Computed values

When cubic Mg₃Ni₂Al (space group Fd3̄m) is calculated with r²SCAN, the relative increase in electrical resistivity with temperature at room temperature is 0.38 % per K, the 77 K resistivity is 1.2 μΩ cm, the lowest 8 nm nanowire resistivity among the three axes at room temperature is 27 μΩ cm, the current-weighted electron mean free path at room temperature is 15 nm, the τ_Drude (300 K) is 25 fs and the electronic thermal conductivity from the Wiedemann–Franz law at room temperature is 74 W m⁻¹ K⁻¹.